DFT results

We ran HSE06 on AgZn5 (space group Cmmm) and found that its unit cell volume is 184.1 Å³ and its number of formula units Z is 2. When HfI6Li2 (space group P-31m) is calculated with rVV10, the conventional cell volume (Z = 1) is 306.0 Å³.